First-principles data

HSE06 hybrid DFT gives RbCs3As4H4 [P1] a unit-cell parameter a of 6.776 Å, a cell length b of 7.617 Å, a lattice constant c of 7.629 Å, a ρ_calc of 3.664 g/cm^3, an average nearest-neighbor distance of 2.048 Å and a minimum first-shell distance around Cs of 3.055 Å. r2SCAN meta-GGA gives Ir2VNbO8 [Immm] an E_form of -1.85 eV/atom. r2SCAN meta-GGA predicts that Ag2Ba2O3 [C2/m] (remark: doubtful) has a hole effective mass (harmonic mean over directions) of 1.853 m0. r2SCAN meta-GGA gives SmBO3 [P-1] (at 300 K) a lattice thermal conductivity (κl) along [100] of 3.4 W/(m K), a κL along b of 3.2 W/(m K) and a κL along c of 3.4 W/(m K).